{"formula": "HfPd2Zn", "sg": "I4/mmm", "xc": "r2SCAN", "Re(ε) at 633 nm": 5.0, "imaginary permittivity ε″ at 633 nm": 22}